DFT results

Formula & Symmetry & Functional & Result \\
\hline
Al2NP & P3m1 & DFT (PBEsol) & cell volume V 59.77 Å³; number of atoms in the cell 4 \\
B2 AuZn & Pm-3m & DFT (PBE) & volume of the unit cell (2 atoms) 32.43 Å³; volume per atom 16.21 Å³ \\
Ca2GaAlO5 & Ima2 & hybrid DFT (HSE06) & cell volume V (Z = 4) 424.4 Å³ \\
ZnInPS & R3m & DFT (PBEsol) & volume of the conventional unit cell (hexagonal axes, Z = 3) 270.5 Å³ \\